DFT results

Task: estimate the DFT (r2SCAN) result for Tm2OS2 (#14).
Answer: one-dimensional r.m.s. amplitude of vibration of thulium atoms at 0 K 0.032 Å, one-dimensional r.m.s. amplitude of vibration of oxygen atoms at 0 K 0.052 Å and one-dimensional r.m.s. amplitude of vibration of sulfur atoms at 0 K 0.049 Å

Q: What does DFT (r2SCAN) give for Ti5P3 (#193)?
A: The one-dimensional r.m.s. amplitude of vibration of titanium atoms at 0 K is 0.042 Å and the one-dimensional r.m.s. amplitude of vibration of phosphorus atoms at 0 K is 0.045 Å.

Q: What does DFT (r2SCAN) give for Ba4PdO6 (R-3c)?
A: The one-dimensional r.m.s. amplitude of vibration of barium atoms at 0 K is 0.037 Å, the one-dimensional r.m.s. amplitude of vibration of palladium atoms at 0 K is 0.031 Å and the one-dimensional r.m.s. amplitude of vibration of oxygen atoms at 0 K is 0.060 Å.

Task: estimate the DFT (r2SCAN) result for CuZnF4 (#15).
Answer: one-dimensional r.m.s. amplitude of vibration of copper atoms at 0 K 0.045 Å, one-dimensional r.m.s. amplitude of vibration of zinc atoms at 0 K 0.044 Å and one-dimensional r.m.s. amplitude of vibration of fluorine atoms at 0 K 0.064 Å

Task: estimate the r2SCAN+U result for CoF2 (#205).
Answer: one-dimensional r.m.s. amplitude of vibration of cobalt atoms at 0 K 0.042 Å and one-dimensional r.m.s. amplitude of vibration of fluorine atoms at 0 K 0.060 Å

Q: What does DFT (r2SCAN) give for Y4PtGa12 (Im-3m)?
A: The one-dimensional r.m.s. amplitude of vibration of yttrium atoms at 0 K is 0.039 Å, the one-dimensional r.m.s. amplitude of vibration of platinum atoms at 0 K is 0.034 Å and the one-dimensional r.m.s. amplitude of vibration of gallium atoms at 0 K is 0.044 Å.

Task: estimate the r2SCAN+U result for CoMnWO6 (P-31c).
Answer: one-dimensional r.m.s. amplitude of vibration of cobalt atoms at 0 K 0.042 Å, one-dimensional r.m.s. amplitude of vibration of manganese atoms at 0 K 0.036 Å, one-dimensional r.m.s. amplitude of vibration of tungsten atoms at 0 K 0.028 Å and one-dimensional r.m.s. amplitude of vibration of oxygen atoms at 0 K 0.052 Å

Q: What does DFT (r2SCAN) give for Mn3Co4Ga (#139)?
A: The one-dimensional r.m.s. amplitude of vibration of manganese atoms at 0 K is 0.037 Å, the one-dimensional r.m.s. amplitude of vibration of cobalt atoms at 0 K is 0.038 Å and the one-dimensional r.m.s. amplitude of vibration of gallium atoms at 0 K is 0.037 Å.